[r2SCAN meta-GGA] Ga2GeMgO6 (C2/c, monoclinic): ν of the strongest IR band = 289 1/cm, maximum IR mode intensity = 754 km/mol, IR intensity summed over all modes = 5821 km/mol, highest LO frequency of the IR-active modes = 870 1/cm
[r2SCAN meta-GGA] Ca2O9P2Ti (Cc, monoclinic): ν of the strongest IR band = 913 1/cm, maximum IR mode intensity = 1319 km/mol, IR intensity summed over all modes = 14238 km/mol, highest LO frequency of the IR-active modes = 1195 1/cm
[r²SCAN+rVV10 and r²SCAN] KNiPS4 (P42/mnm, tetragonal): ν of the strongest IR band = 596 1/cm, maximum IR mode intensity = 803 km/mol, IR intensity summed over all modes = 1441 km/mol, highest LO frequency of the IR-active modes = 618 1/cm
[r²SCAN+rVV10 and r²SCAN] Mo2O8Zr (C2/m, monoclinic): ν of the strongest IR band = 725 1/cm, maximum IR mode intensity = 5349 km/mol, IR intensity summed over all modes = 16117 km/mol, highest LO frequency of the IR-active modes = 991 1/cm
[r2SCAN meta-GGA] LiInSiO4 (Pnma): ν of the strongest IR band = 800 1/cm, maximum IR mode intensity = 819 km/mol, IR intensity summed over all modes = 4575 km/mol, highest LO frequency of the IR-active modes = 1070 1/cm
[r2SCAN meta-GGA] Al(SO4)F (C2/c): ν of the strongest IR band = 1179 1/cm, maximum IR mode intensity = 1004 km/mol, IR intensity summed over all modes = 4631 km/mol, highest LO frequency of the IR-active modes = 1305 1/cm
[r²SCAN+rVV10 and r²SCAN] rucklidgeite (Bi2PbTe4): ν of the strongest IR band = 59 1/cm, maximum IR mode intensity = 2903 km/mol, IR intensity summed over all modes = 3668 km/mol, highest LO frequency of the IR-active modes = 141 1/cm
[r2SCAN meta-GGA] LaO2SSc (P4mm, tetragonal): ν of the strongest IR band = 336 1/cm, maximum IR mode intensity = 2496 km/mol, IR intensity summed over all modes = 4538 km/mol, highest LO frequency of the IR-active modes = 579 1/cm
[r²SCAN+rVV10 and r²SCAN] AlGa2Te3 (C2/m, monoclinic): ν of the strongest IR band = 268 1/cm, maximum IR mode intensity = 226 km/mol, IR intensity summed over all modes = 871 km/mol, highest LO frequency of the IR-active modes = 382 1/cm
[r²SCAN+U and HSE06] CaLaMnO6Sn (P1, triclinic): ν of the strongest IR band = 591 1/cm, maximum IR mode intensity = 761 km/mol, IR intensity summed over all modes = 8808 km/mol, highest LO frequency of the IR-active modes = 718 1/cm
[r2SCAN meta-GGA] CaMgO6Si2 (C2/c, monoclinic): ν of the strongest IR band = 955 1/cm, maximum IR mode intensity = 1261 km/mol, IR intensity summed over all modes = 7081 km/mol, highest LO frequency of the IR-active modes = 1120 1/cm
[r²SCAN+U and HSE06] AlF6InV (P312, trigonal): ν of the strongest IR band = 568 1/cm, maximum IR mode intensity = 855 km/mol, IR intensity summed over all modes = 2619 km/mol, highest LO frequency of the IR-active modes = 641 1/cm
[r²SCAN+rVV10 and r²SCAN] BiAlBr6 (P-1): ν of the strongest IR band = 378 1/cm, maximum IR mode intensity = 352 km/mol, IR intensity summed over all modes = 1371 km/mol, highest LO frequency of the IR-active modes = 442 1/cm
[r2SCAN meta-GGA] K2BaCr2O8 (R-3m): ν of the strongest IR band = 915 1/cm, maximum IR mode intensity = 3272 km/mol, IR intensity summed over all modes = 5393 km/mol, highest LO frequency of the IR-active modes = 986 1/cm
[r²SCAN+rVV10 and r²SCAN] Al(OH)2Br·2H2O (C2/c, monoclinic): ν of the strongest IR band = 3493 1/cm, maximum IR mode intensity = 2642 km/mol, IR intensity summed over all modes = 10808 km/mol, highest LO frequency of the IR-active modes = 3756 1/cm
[r²SCAN+U and HSE06] Ca5Co2Sc2O12 (C2): ν of the strongest IR band = 366 1/cm, maximum IR mode intensity = 3122 km/mol, IR intensity summed over all modes = 15719 km/mol, highest LO frequency of the IR-active modes = 690 1/cm